We ran rev-vdW-DF2 on ZrW2Te6 in P-31m, trigonal and found that its unit cell volume is 241.4 Å³, its number of atoms in the cell is 9 and its volume per atom is 26.82 Å³.
When AlTi2O5 in Cmcm, orthorhombic is calculated with r2SCAN+U, the unit-cell volume is 349.1 Å³ and the number of formula units Z is 4.